## Cs2Mo3O10 [C2/c]
HSE06 results
unit cell volume: 1209 Å³
number of formula units Z: 4
volume per atom: 20.15 Å³